DFT results

formula	symmetry	system	theory	phonon-limited resistivity at 300 K along the best direction in r2SCAN, with any correction for spin-orbit coupling [μΩ cm]	ratio of the highest to the lowest resistivity by direction in r2SCAN, with any correction for spin-orbit coupling	phonon-limited resistivity at 77 K by Ziman's formula in r2SCAN, with any correction for spin-orbit coupling [μΩ cm]	rise of the phonon-limited resistivity with temperature at 300 K in r2SCAN, with any correction for spin-orbit coupling [% per K]	Drude lifetime of the electrons at 300 K in r2SCAN, with any correction for spin-orbit coupling [fs]	plasma energy in r2SCAN, with any correction for spin-orbit coupling [eV]
barium lanthanum selenide (BaLaSe2)	R-3m	spin-orbit: if heavy	r2SCAN	26.95	1.05	5.40	0.347	11.9	3.84